When K5AlGe8 (R-3m) is calculated with r²SCAN shifted to the HSE06 gap, the computed onset above band gap is 0.11 eV, the onset of direct absorption at 10 per μm is 1.90 eV, the direct absorption at 589 nm is 23 per μm and the efficiency of an ideal solar cell 0.5 μm thick by direct absorption is 26.3 %.
When monoclinic TaW3 (Cm, no. 8) is calculated with r²SCAN, the elastic constant (C44) is 120 GPa, the elastic constant (C55) is 116 GPa, the elastic constant (C66) is 147 GPa, the elastic constant (C15) is 0.9 GPa, the elastic constant (C25) is 0.0 GPa and the elastic constant (C35) is 0.7 GPa.
When monoclinic NiFe2(PO4)2 (P2_1/c, no. 14) is calculated with r²SCAN+U, the rms displacement along one axis at 298 K (Ni) is 0.076 Å, the rms displacement along one axis at 298 K (Fe) is 0.078 Å, the rms displacement along one axis at 298 K (P) is 0.068 Å and the rms displacement along one axis at 298 K (O) is 0.086 Å.
We ran r²SCAN+U on Mn3TiO8 (P63mc) (at 300 K) and found that its lattice thermal conductivity is 22 W/(m K), its isotopically pure lattice thermal conductivity is 22 W/(m K), its lattice thermal conductivity in 100 nm grains is 9.7 W/(m K), its lattice thermal diffusivity is 7.9 mm²/s, its isochoric heat capacity is 2.78 MJ/(m³ K) and its heat capacity weighted anharmonic linewidth percent of frequency is 0.80.
When magnesium replacing aluminum in alpha-CaAlF5 is calculated with r²SCAN with HSE06 band edges (remark: further charges may be stable), the transition level above valence band (0/-1) is 3.28 eV and the transition level below conduction band (0/-1) is 6.35 eV.
When an oxygen vacancy in high-temperature monoclinic BiPO4 (4f (0.17, 0.58, 0.21), growth limit minimizing the defect's ΔHf) is calculated with r²SCAN with HSE06 band edges (remark: further charges may be stable), the formation energy with Fermi level at valence band top (charge +2) is -3.82 eV, the formation energy with Fermi level at valence band top (charge +1) is -0.67 eV and the formation energy with Fermi level at valence band top (charge 0) is 1.60 eV.
When orthorhombic Hf3CuO (Cmcm, no. 63) is calculated with r²SCAN, the quadrupole coupling size (O) is 0.626 MHz and the highest NQR line (O) is 0.174 MHz.
When tetragonal Ga4BSb5 (I-4, no. 82) is calculated with AM05, the hole mass (harmonic mean over directions) is 0.072 m_e.
We ran r²SCAN on trigonal Na2LiRhH6 (P-3m1, no. 164) and found that its r2SCAN gap without the coupling is 3.32 eV.
When monoclinic Li2Mn3SbO8 (C2/m, no. 12) is calculated with r²SCAN+U shifted to the HSE06 gap, the computed onset above band gap is 0.52 eV, the onset of direct absorption at 10 per μm is 2.96 eV, the direct absorption at 589 nm is 0.00 per μm and the efficiency of an ideal solar cell 0.5 μm thick by direct absorption is 8.5 %.
When InGa2As3 (Pmm2) is calculated with r²SCAN, the lattice constant a is 4.104 Å, the lattice constant b is 12.34 Å and the lattice constant c is 5.820 Å.
When rhombohedral GaHf4Se8 (R-3m, no. 166) is calculated with r²SCAN+rVV10, the width of hyperbolic range is 0.55 eV and the mean interband ε2 from 800 to 2500 nm is 1.4.
We ran r²SCAN+SOC on rhombohedral Y6TeO12 (R-3, no. 148) and found that its valence spin splitting is 0.00 meV, its valence spin splitting coefficient α is 0.00 eV Å, its conduction spin splitting is 0.00 meV and its conduction spin splitting coefficient α is 0.00 eV Å.
We ran r²SCAN on hexagonal CsZnP (P6_3/mmc, no. 194) and found that its hole mass (harmonic mean over directions) is 0.221 m_e.
When triclinic C12H14Cu3N16O6 (P-1, no. 2) is calculated with r²SCAN+rVV10, the mean Bader charge (Cu) is 1.16 e, the mean Bader charge (C) is 0.67 e, the mean Bader charge (O) is -1.24 e, the mean Bader charge (N) is -0.48 e and the mean Bader charge (H) is 0.25 e.
We ran HSE06+SOC on electrons as charge carriers in monoclinic Mg2Nb2O7 (C2/m, no. 12) and found that its highest power factor over relaxation time (300 K) is 6.4 ×10¹⁰ W/(m K² s), its highest power factor over relaxation time (600 K) is 13 ×10¹⁰ W/(m K² s) and its highest power factor over relaxation time (900 K) is 16 ×10¹⁰ W/(m K² s).
We ran PBEsol on tetragonal Sc2PdCu (P4/mmm, no. 123) and found that its formation energy is -0.58 eV per atom.
When monoclinic CaTiF5 (C2/c, no. 15) is calculated with r²SCAN+U and HSE06, the highest polar longitudinal frequency is 709 cm-1.
When tetragonal Ba3SrTi4O12 (100) (I4mm, no. 107) (top layer a half-occupied layer of Ti4O8, then Ba3SrO4) is calculated with r²SCAN, the outer atoms move out from slab middle (Ti) is -0.07 Å.
We ran HSE06+SOC on electrons in Mg3CrN4 (Pmn21) and found that its Seebeck coefficient at 600 K (doping 1e+18 per cm³) is -792 μV/K, its Seebeck coefficient at 600 K (doping 1e+19 per cm³) is -594 μV/K, its Seebeck coefficient at 600 K (doping 1e+20 per cm³) is -396 μV/K and its Seebeck coefficient at 600 K (doping 1e+21 per cm³) is -200 μV/K.
When Cu2HfTe2Se (C2/m) is calculated with r²SCAN, the hole mass (along b) is 0.23 m_e, the hole mass (at 30° from c) is 1.8 m_e and the hole mass (at 16° from [101]) is 2.2 m_e.
When tetragonal ordered Hf0.75Zr0.25Pt3 (P4/mmm, no. 123) is calculated with r²SCAN, the states at the Fermi level per eV per atom of its element (Hf 5d) is 0.029, the states at the Fermi level per eV per atom of its element (Zr 4d) is 0.035 and the states at the Fermi level per eV per atom of its element (Pt 5d) is 0.018.
When K2NaH2Cl (P4/mmm) is calculated with r²SCAN, the hole mass (in the ab plane) is 1.4 m_e.
We ran r²SCAN on hexagonal Gd5Ru19P12 (P-62m, no. 189) (remark: metallic, and in good metals electrons carry most of the heat) and found that its bulk over shear modulus is 2.32, its longitudinal sound speed is 6.03 km/s, its transverse sound speed is 3.15 km/s, its mean sound speed is 3.53 km/s, its Debye temperature is 427 K and its minimum lattice thermal conductivity is 1.1 W/(m K).